Sr0.938Ni0.062O [Fm-3m], random alloy by DFT-r2SCAN → average sphere-integrated spin moment magnitude per Ni atom 1.51 Bohr magnetons
In<sub>x</sub>Mo<sub>1−x</sub>P (x = 0.938) [F-43m, #216], random solid solution by r2SCAN+rVV10 → average sphere-integrated spin moment magnitude per Mo atom 1.08 Bohr magnetons
Mn<sub>x</sub>Zn<sub>1−x</sub>Pd (x = 0.5) [P4/mmm, #123], random solid solution by DFT-r2SCAN → average sphere-integrated spin moment magnitude per Mn atom 4.11 Bohr magnetons
Mn<sub>x</sub>Ga<sub>1−x</sub>Ni (x = 0.5) [Pm-3m, #221], random solid solution by DFT-r2SCAN (remark: The cell didn't keep the structure that is given, since it was strained by 7%, so its values are those of a distorted form) → average sphere-integrated spin moment magnitude per Mn atom 3.71 Bohr magnetons, average sphere-integrated spin moment magnitude per Ni atom 0.59 Bohr magnetons
Pb0.875Fe0.125S [Fm-3m], random alloy by r2SCAN+rVV10 → average sphere-integrated spin moment magnitude per Fe atom 3.35 Bohr magnetons
Ni<sub>x</sub>Cu<sub>1−x</sub>O (x = 0.938) [Fm-3m, #225], random solid solution by r2SCAN+U → average sphere-integrated spin moment magnitude per Ni atom 1.65 Bohr magnetons, average sphere-integrated spin moment magnitude per Cu atom 0.63 Bohr magnetons
MnPt0.25Rh0.75 [Pm-3m], random alloy by DFT-r2SCAN → average sphere-integrated spin moment magnitude per Mn atom 3.96 Bohr magnetons, average sphere-integrated spin moment magnitude per Pt atom 0.09 Bohr magnetons, average sphere-integrated spin moment magnitude per Rh atom 0.15 Bohr magnetons
Ta<sub>2</sub>V<sub>0.75</sub>Ni<sub>0.25</sub>O<sub>6</sub> [P4<sub>2</sub>/mnm, #136], random solid solution by r2SCAN+U → average sphere-integrated spin moment magnitude per V atom 2.14 Bohr magnetons, average sphere-integrated spin moment magnitude per Ni atom 1.72 Bohr magnetons
Gd<sub>x</sub>Bi<sub>1−x</sub>VO<sub>4</sub> (x = 0.75) [I4<sub>1</sub>/amd, #141], random solid solution by DFT-r2SCAN → average sphere-integrated spin moment magnitude per Gd atom 6.88 Bohr magnetons